First-principles data

crystal	space group	case	theory	result
ε-SnCu<sub>3</sub>	Pmmn	-	HISS	lowest optical-branch frequency at the BZ center (negative for an imaginary mode) 93.78 1/cm
tetragonal Ag<sub>3</sub>Pd<sub>4</sub>	I4/mmm	same cell size and shape as Au<sub>4</sub>Ag<sub>3</sub>	PBEsol	lowest optical-branch frequency at the BZ center (negative for an imaginary mode) 42.82 1/cm
monoclinic Au<sub>2</sub>RbCsTe<sub>2</sub>Se<sub>4</sub>	C2	+1% uniaxial deformation along [100], cell otherwise fixed	PBEsol	lowest optical-branch frequency at the BZ center (negative for an imaginary mode) 20.31 1/cm
monoclinic CdMgTeS	Pm	under +3.6% shear between [001] and [010]	HSE06	lowest optical-branch frequency at the BZ center (negative for an imaginary mode) 28.82 1/cm
trigonal RhAgCs<sub>2</sub>Cl<sub>6</sub>	P-3m1	biaxially strained by -2% in the (10-10) plane	PBEsol	lowest optical-branch frequency at the BZ center (negative for an imaginary mode) 40.52 1/cm; mean clamped-ion dielectric constant 3.560; long-wavelength index of refraction (isotropic average) 1.887
TaNbPt2S6Se2	Cm	-4.5% biaxial strain in the (001) plane, other dimensions held	r²SCAN+D3(BJ)	lowest optical-branch frequency at the BZ center (negative for an imaginary mode) 73.73 1/cm
cubic TaBiBa<sub>2</sub>O<sub>6</sub>	Fm-3m	-	PBEsol	lowest optical-branch frequency at the BZ center (negative for an imaginary mode) -143.0 1/cm
wurtzite magnesium telluride	-	-1% axial strain in the [11-20] direction	PBEsol	lowest optical-branch frequency at the BZ center (negative for an imaginary mode) 35.72 1/cm; mean clamped-ion dielectric constant 5.599; long-wavelength index of refraction (isotropic average) 2.366
Cs2K2ZnP2	R-3m	+1.5% biaxial strain in the (11-20) plane, other dimensions held	r²SCAN	lowest optical-branch frequency at the BZ center (negative for an imaginary mode) 39.32 1/cm; mean clamped-ion dielectric constant 4.445; long-wavelength index of refraction (isotropic average) 2.108
BeCd3S4	P-43m	-	PBEsol	lowest optical-branch frequency at the BZ center (negative for an imaginary mode) 55.36 1/cm; mean κ<sub>lat</sub> (T = 300 K) 7.817 W m⁻¹ K⁻¹; κ<sub>l</sub>,avg (300 K, no isotope scattering) 8.096 W m⁻¹ K⁻¹
monoclinic AgGeSeS<sub>2</sub>	C2/m	biaxially strained by +1.5% in the (001) plane	r²SCAN+D3(BJ)	lowest optical-branch frequency at the BZ center (negative for an imaginary mode) 29.63 1/cm
orthorhombic MoP<sub>2</sub> (molybdenum diphosphide)	Cmc2<sub>1</sub>	biaxially strained by -2% in the (100) plane	r²SCAN	lowest optical-branch frequency at the BZ center (negative for an imaginary mode) 223.8 1/cm
orthorhombic Al<sub>4</sub>GeHfO<sub>10</sub>	Amm2	-	PBEsol	lowest optical-branch frequency at the BZ center (negative for an imaginary mode) 121.9 1/cm; mean clamped-ion dielectric constant 3.541; long-wavelength index of refraction (isotropic average) 1.882
hexagonal Cu<sub>2</sub>Ca<sub>2</sub>PAs	P-6m2	+1.6% axial strain in the [1-100] direction	MACE-MPA-0 (machine-learned potential)	lowest optical-branch frequency at the BZ center (negative for an imaginary mode) 82.74 1/cm
orthorhombic Al<sub>2</sub>ZnTi<sub>3</sub>	Cmmm	-	PET-OMAD-S (machine-learned potential)	lowest optical-branch frequency at the BZ center (negative for an imaginary mode) 152.6 1/cm
orthorhombic HfSi<sub>2</sub>C<sub>3</sub>	Imm2	-	HSE06	lowest optical-branch frequency at the BZ center (negative for an imaginary mode) 164.1 1/cm